Within r2SCAN, trigonal TiVAs2 [P-3m1, #164] (ISPIN = 1) is found to have a formation energy of -0.7 eV per atom.
Within PBEsol, cubic ZrTc [Pm-3m, #221] is found to have a phonon-limited resistivity at 300 K along the best direction of 7.15 μΩ cm, a ratio of the highest to the lowest resistivity by direction of 1.00, a phonon-limited resistivity at 77 K by Ziman's formula of 1.01 μΩ cm, a rise of the phonon-limited resistivity with temperature at 300 K of 0.37 % per K, a Drude lifetime of the electrons at 300 K of 11.2 fs and a plasma energy in PBEsol of 7.80 eV.
Within r2SCAN+U, tetragonal RbCrF4 [P4/mmm, #123] is found to have a net magnetic moment of 0.0 μB per atom.
rhombohedral LuPO3 [R-3c, #167] (same cell size and shape as LuBO3) was studied in r2SCAN, where its mean distance to the nearest neighbour equals 1.712 Å and its mean distance from the P site to its 3 nearest neighbours equals 1.605 Å.
ε-TiH2 [I4/mmm, #139] (strained +1.12% in shear between [001] and [110]) was studied in PBEsol, where its lowest optical phonon at the zone centre (negative if imaginary) equals 1141 cm⁻¹, its electron-phonon coupling constant λ equals 0.251 and its electrons' mean free path at 300 K equals 7.312 nm.
Within an optimally tuned hybrid (PBE-based, with a spin-orbit correction), orthorhombic LiLuSiO4 [Pbcn, #60] is found to have a calculated excess of the least direct gap over the band gap, by the optimally tuned hybrid of 0.00 eV.
orthorhombic TlCa2AsTe4 [Cmmm, #65] was studied in r2SCAN+rVV10, where its formation energy equals -1.0 eV per atom.
trigonal Gd2CF2 [P-3m1, #164] was studied in r2SCAN, where its density equals 7.84 g/cm³, its energy above competing phases equals -71 meV/atom and its cohesive energy equals 6.07 eV/atom.
orthorhombic Li3AlSiO5 [Pna21, #33] was studied in r2SCAN, where its density equals 2.61 g/cm³, its energy above competing phases equals 54 meV/atom and its cohesive energy equals 5.50 eV/atom.
tetragonal AgCd2AlTe4 [I-42m, #121] was studied in r2SCAN+rVV10, where its density equals 5.58 g/cm³, its energy above competing phases equals 1 meV/atom and its cohesive energy equals 2.90 eV/atom.
Within HSE06, orthorhombic BiSn2S2Br3 [Cmcm, #63] is found to have a calculated least direct gap of 1.82 eV.
cubic Pd2AlGe [Fm-3m, #225] was studied in r2SCAN, where its volume equals 15 Å³ per atom.
Within r2SCAN+rVV10, tetragonal CsGaSi2O6 [I41/a, #88] is found to have a formation energy of -2.8 eV per atom.
trigonal Nb2TiC3 [P-3m1, #164] was studied in vdW-DF2, where its formation energy equals -0.7 eV per atom.
Within r2SCAN, tetragonal RhIrO4 [P-421m, #113] is found to have a density of 9.47 g/cm³, an energy above competing phases of 5 meV/atom, a cohesive energy of 4.96 eV/atom and a states at Fermi level of 0.41 per eV per atom.
Within PET-MAD-S 1.6+D3(BJ) (machine-learned potential), trigonal ordered Mg0.5Zn0.5Se [P3m1, #156] is found to have a bulk modulus of 55 GPa.
cubic TlTaXeCl6 [F-43m, #216] was studied in r2SCAN+rVV10, where its density equals 4.52 g/cm³, its energy above competing phases equals 48 meV/atom and its cohesive energy equals 3.45 eV/atom.
Within PBE, tetragonal SrMoO4 [I41/amd, #141] is found to have a calculated band gap of 3.9 eV.
Within r2SCAN+D3(BJ), a 2D slab of GaS is found to have an ionization potential of 6.6 eV.
Pd2Sn [Pnma] was studied in a learned potential, quasi-harmonic to first order, on a structure that the potential relaxed and DFT didn't, where its mean linear thermal expansion at 300 K by a learned potential equals 12.5 10⁻⁶/K, its mean linear thermal expansion from 300 to 1000 K by a learned potential equals 12.8 10⁻⁶/K, its mean Grüneisen parameter at 300 K by a learned potential equals 2.40, its thermal pressure coefficient at 300 K by a learned potential equals 5.87 MPa/K, its thermal expansion along a at 300 K by a learned potential equals 13.8 10⁻⁶/K and its thermal expansion along b at 300 K by a learned potential equals 11.8 10⁻⁶/K.
A 2D slab of LaLuGeI2 was studied in PBE+D3(BJ), where its formation energy equals -1.3 eV per atom.
orthorhombic Na3Cd2Bi3 [Cmcm, #63] was studied in LDA, where its net magnetic moment equals 0.0 μB per atom.
Li3BiS3 [P21/m] was studied in r2SCAN+rVV10 (remark: or more), where its electron mass in the heaviest direction equals 50 mₑ.
BN [F-43m] (+1% biaxial strain in the (001) plane) was studied in non-SCC DFTB (tight binding), where its hole mass (harmonic mean over directions) equals 0.637 m_e, its energy relative to the unstrained cell equals 2.684 meV/atom and its mean in-plane stress, positive in tension equals 6.632 GPa.